Computed values

* Au₂AgPd₃In₂ (space group C222): PBEsol lowest optical phonon frequency at Γ (imaginary shown as negative) 51.63 cm-1
* Mg₂OS (space group Pmmn): r2SCAN electron polaron coupling constant α 1.97, polaron binding energy for electrons 117 meV, electron polaron mass 0.75 mₑ, hole Fröhlich coupling constant 3.46, binding energy of the hole polaron 213 meV, average longitudinal optical (LO) phonon energy 58 meV
* RhTe₆I₃ (space group R3̄c), absolute temperature 300 K: r2SCAN+rVV10 median group velocity of heat-carrying phonons along the direction of lowest thermal conductivity 0.86 km/s, median relaxation time of heat-carrying phonons along the lowest-κ direction 21 ps
* ZnS₂O₆F₂ (space group P3̄): r2SCAN+rVV10 zinc 3d occupation number per atom 10, Zn 3d-band center vs. VBM (occupied states) -3.51 eV, sulfur 3p occupation number per atom 1.2, S 3p-band center vs. VBM (occupied states) -6.31 eV, oxygen 2p occupation number per atom 4.9, O 2p-band center vs. VBM (occupied states) -2.98 eV
* Y₆Bi₅Te (space group C2/m): r2SCAN+rVV10 400–700 nm absorption cross section per volume of a sphere in water in the small-particle limit 11 μm²/μm³, 700–1350 nm absorption cross section per volume of a sphere in water in the small-particle limit 3.6 μm²/μm³
* LaNiRh (space group P-6m2): r2SCAN lanthanum 5d occupation number per atom 2.1, DOS-weighted average of E − E_F over occupied La 5d states -2.28 eV, lanthanum 4f occupation number per atom 0.2, DOS-weighted average of E − E_F over occupied La 4f states -1.57 eV, nickel 3d occupation number per atom 8.8, DOS-weighted average of E − E_F over occupied Ni 3d states -1.63 eV
* Ga₀.₉₃₃As₀.₀₆₇P (space group F4̄3m), random mixed crystal: HSE06 calculated electronic band gap 0.9 eV
* TaB (space group Cmcm): LDA calculated electronic band gap 0.0 eV [observed: band gap 0 eV (a metal, no gap)]